{"compound": "SrLa2WO7", "space_group": "P21/c, No. 14", "method": "HSE06 hybrid DFT", "computed min. direct gap [eV]": 4.69, "computed band gap including spin-orbit coupling [eV]": 4.59, "density [g/cm3]": 7.00, "energy relative to competing phases [meV per atom]": -10}
{"compound": "VCo2Pt8", "space_group": "C2/m", "method": "r2SCAN meta-GGA", "mean V Bader volume [Å3]": 8.9, "mean Co Bader volume [Å3]": 10.1, "mean Pt Bader volume [Å3]": 16.2}
{"compound": "Ba2SrSeO6", "space_group": "Fm-3m, No. 225", "method": "r2SCAN meta-GGA", "ratio of bulk to shear moduli (K/G)": 1.94, "longitudinal wave velocity [km s⁻¹]": 5.69, "transverse acoustic velocity [km s⁻¹]": 3.14, "v_m [km s⁻¹]": 3.50, "characteristic Debye temperature Θ [K]": 426, "theoretical minimum κ_L [W/(m K)]": 1.1}
{"compound": "Heusler ScPd2In", "space_group": "Fm-3m, No. 225", "system": "(110)-oriented surface, 9.2 Å film", "method": "rVV10", "N(E) within ~0.2 eV of E_F [states/eV per atom]": 0.535}
{"compound": "ScZrRh", "space_group": "Cmcm, No. 63", "method": "r2SCAN meta-GGA", "elastic constant C11 [GPa]": 146, "elastic constant C12 [GPa]": 98.8, "elastic constant C13 [GPa]": 59.1, "elastic constant C22 [GPa]": 187, "elastic constant C23 [GPa]": 69.0, "elastic constant C33 [GPa]": 179}
{"compound": "YAu2Ga2", "space_group": "I4/mmm, No. 139", "method": "r2SCAN meta-GGA", "electronic density of states at the Fermi level N(E_F) [per eV per atom]": 0.41}
{"compound": "Be2Al3BS8", "space_group": "C2, No. 5", "method": "HSE06 hybrid DFT", "computed energy band gap [eV]": 3.52}
{"compound": "beta-silicon triboride", "system": "(011)-oriented surface, top layer 2 B, then SiB3, from the bulk band edges", "method": "r2SCAN meta-GGA", "surface EA [eV]": 4.71}